GGA-PBEsol gives FeNi3 in Pmmn, no. 59 a volume of the unit cell (8 atoms) of 84.65 Å³. r2SCAN+rVV10 gives CrCsOF2 in Cmcm, no. 63 a volume of the unit cell (Z = 4) of 344.0 Å³. r²SCAN gives MgSi2O5 in Ccc2, no. 37 a volume of the unit cell of 461.1 Å³, a number of formula units Z of 4 and a volume per atom of 14.41 Å³. r2SCAN+rVV10 gives NiRuMo2 in P4/mmm, no. 123 a volume of the unit cell (4 atoms) of 54.41 Å³. r²SCAN gives V4Cu3CaO12 in Im-3, no. 204 a volume of the unit cell (40 atoms) of 383.2 Å³ and a volume per atom of 9.580 Å³. GGA-PBEsol predicts that TaPb2AlO6 in Fm-3m, no. 225 has a volume of the unit cell (Z = 4) of 479.6 Å³. SevenNet-0 (machine-learned potential) gives AuAg2InO2 in P2_1/m, no. 11 a volume of the unit cell of 221.2 Å³, a number of formula units Z of 2 and a volume per atom of 18.43 Å³. GGA-PBEsol predicts that CsPbI3 in Cmcm has a volume of the unit cell (20 atoms) of 887.0 Å³. r²SCAN predicts that Tb3ThN4 in Cmmm has a volume of the unit cell (16 atoms) of 249.1 Å³. r2SCAN+rVV10 predicts that RhVGe in F-43m, no. 216 has a volume of the unit cell of 189.1 Å³, a number of formula units Z of 4 and a volume per atom of 15.76 Å³. GGA-PBE gives WHfO4 in F222, no. 22 a volume of the unit cell (24 atoms) of 306.8 Å³ and a volume per atom of 12.78 Å³. r²SCAN predicts that Pd3GeAs in Pmc2_1, no. 26 has a volume of the unit cell of 176.9 Å³ and a number of formula units Z of 2. r2SCAN0 predicts that RuO2 (ruthenium(IV) oxide) in Pa-3, no. 205 has a volume of the unit cell of 113.4 Å³ and a number of formula units Z of 4. HSE predicts that Ga2AlN2Sb in Cm has a volume of the unit cell of 182.9 Å³ and a number of formula units Z of 2. MACE-MPA-0 (machine-learned potential) predicts that Ni2Ta2Y in I4/mmm, no. 139 has a volume of the unit cell (Z = 2) of 179.9 Å³ and a volume per atom of 17.99 Å³. r²SCAN gives Ga2AgNaS4 in I-4, no. 82 a volume of the unit cell (Z = 2) of 355.7 Å³ and a volume per atom of 22.23 Å³.